HISS run on Ta2Cr [I4/mmm], (001) surface, 4.8 Å film (remark: doubtful: it includes the strain energy of another functional's geometry) finished: specific surface energy = 2.8 J m⁻²
r²SCAN+rVV10 run on CsScO2 [I-42d], (110) surface finished: specific surface energy = 1.1 J m⁻²